Computed values

triclinic Be2GeSiAs3P (#1) by hybrid DFT (HSE06) => unit-cell volume 149.0 Å³, number of formula units Z 1, volume per atom 18.62 Å³